Computed values

We ran r²SCAN on orthorhombic Mg2Al2O5 (Ima2) and found that its formation energy is -3.05 eV/atom.
When orthorhombic Ba2CeO4 (Pbam) is calculated with r²SCAN, the formation energy is -3.25 eV/atom.
When rhombohedral V4Re3 (R-3m) is calculated with r²SCAN, the formation energy is -0.44 eV/atom.
When Tb9Sb5O5 (P4/n) is calculated with r²SCAN, the formation energy is -2.47 eV/atom.
We ran GGA-PBEsol on monoclinic Ba2CaSnS4 (P2/m) and found that its formation energy is -1.71 eV/atom.
We ran r2SCAN+rVV10 on tetragonal Rb2Yb2BiP (P4mm) and found that its formation energy is -0.86 eV/atom.
We ran r2SCAN+U on Cu2FeF6 (P21/c) and found that its formation energy is -2.04 eV/atom.
We ran r²SCAN on V6CrFe5 (Immm) and found that its formation energy is -0.07 eV/atom.
We ran r2SCAN+rVV10 on Ca6As2N (P21/c) and found that its formation energy is -1.06 eV/atom.
We ran r2SCAN+rVV10 on CsPuSe2 (R-3m) and found that its formation energy is -1.83 eV/atom.
We ran r2SCAN+rVV10 on monoclinic K2SrPaS4 (P2/m) and found that its formation energy is -1.97 eV/atom.
We ran BEEF-vdW on monoclinic Y2Mn2Ga2Ge (C2/m) (remark: doubtful: it includes the strain energy of another functional's geometry) and found that its formation energy is -0.31 eV/atom.
We ran r²SCAN on RuRhPd2 (R3m) and found that its formation energy is 0.07 eV/atom.
We ran GGA-PBEsol on monoclinic ordered CuInS0.5Te1.5 (C2) and found that its formation energy is -0.28 eV/atom.
We ran r2SCAN+rVV10 on tetragonal ZnBeTe2 (I-42d) and found that its formation energy is -0.49 eV/atom.
When tetragonal Y2Ir4CuGa3 (P-4m2) is calculated with r²SCAN, the formation energy is -0.69 eV/atom.
When orthorhombic ordered In0.5Ga0.5As (Cmmm) is calculated with MACE-MPA-0 (machine-learned potential), the formation energy is -0.22 eV/atom.
We ran GGA-PBEsol on tetragonal ordered Hf0.5Zr1.5Pd (P4mm) and found that its formation energy is -0.50 eV/atom.
We ran r2SCAN+rVV10 on trigonal BaCa2Sb2 (P-3m1) and found that its formation energy is -1.28 eV/atom.
When monoclinic NaCa2ReO6 (P21/c) is calculated with r²SCAN, the formation energy is -2.52 eV/atom.
We ran r2SCAN+rVV10 on triclinic BiSnGeO5 (P1) and found that its formation energy is -1.68 eV/atom.
When triclinic C28H32MnN10O8 (P-1) is calculated with r2SCAN+rVV10, the formation energy is -0.19 eV/atom.
When tetragonal Mg2Rh2IrZn5 (P4/mbm) is calculated with r²SCAN, the formation energy is -0.34 eV/atom.
We ran r2SCAN+rVV10 on monoclinic In2USnTe4 (P2/m) and found that its formation energy is -0.51 eV/atom.